As6Co7Mg4 (space group #229)
functional: r2SCAN
average Bader charge of Mg: 1.64 e
average Bader charge of Co: -0.22 e
average Bader charge of As: -0.84 e

Dy2Rh3Si5 (space group #15)
functional: r2SCAN
average Bader charge of Dy: 1.63 e
average Bader charge of Rh: -1.33 e
average Bader charge of Si: 0.14 e

Mg2MoNa3O6 (space group #12)
functional: r2SCAN+U
average Bader charge of Na: 0.86 e
average Bader charge of Mg: 1.75 e
average Bader charge of Mo: 2.62 e
average Bader charge of O: -1.45 e

ClMoNa3O4 (space group #129)
functional: r2SCAN
average Bader charge of Na: 0.89 e
average Bader charge of Mo: 2.70 e
average Bader charge of O: -1.13 e
average Bader charge of Cl: -0.86 e

FeGeRuV (space group #216)
functional: r2SCAN
average Bader charge of V: 1.05 e
average Bader charge of Fe: 0.01 e
average Bader charge of Ru: -0.90 e
average Bader charge of Ge: -0.16 e

CaTi2O5 (space group Cmcm)
functional: r2SCAN
average Bader charge of Ca: 1.62 e
average Bader charge of Ti: 2.24 e
average Bader charge of O: -1.22 e

C16H13N3O2 (space group P-1)
functional: r2SCAN+rVV10
average Bader charge of C: 0.14 e
average Bader charge of H: 0.07 e
average Bader charge of O: -0.49 e
average Bader charge of N: -0.70 e

Ca3Pd7Si4 (space group #12)
functional: r2SCAN
average Bader charge of Ca: 1.39 e
average Bader charge of Pd: -0.73 e
average Bader charge of Si: 0.23 e